Computed values

Q: What does mBEEF give for tetragonal ScZrRuCo (space group P4mm, #99) (remark: doubtful)?
A: The total magnetic moment is 0.45 μB per formula unit.

Task: estimate the r2SCAN result for rhombohedral Y2CSe (space group R-3m, #166).
Answer: total magnetic moment 0.00 μB per formula unit